DFT results

According to Stillinger-Weber (force field), CdS (P42/mnm) has a unit-cell volume of 218.5 Å³ and a number of atoms in the cell of 8. At the MACE-MPA-0 (machine-learned potential) level, CoNi (P4/nmm) shows a unit-cell volume of 43.77 Å³ and a number of atoms in the cell of 4. According to vdW-DF-cx, Mn8O (Fm-3m) (remark: doubtful) has a unit-cell volume (Z = 4) of 367.2 Å³ and a volume per atom of 10.20 Å³. At the GGA-PBEsol level, InTaO4 (Cmc21) shows a unit-cell volume (Z = 4) of 309.8 Å³ and a volume per atom of 12.91 Å³.